r2SCAN meta-GGA run on orthorhombic Bi1 O6 Sc1 Sn2 in Amm2 finished: unit-cell volume (Z = 2) = 298.3 Å³, volume per atom = 14.91 Å³